First-principles data

La6AsP3Se2 (space group C2, monoclinic) by r2SCAN -> cell volume (Z = 2) 681.0 Å³